Computed values

LuAgSe2 in P3m1 | HSE06 hybrid DFT | magnetic moment 0.00 μB/formula unit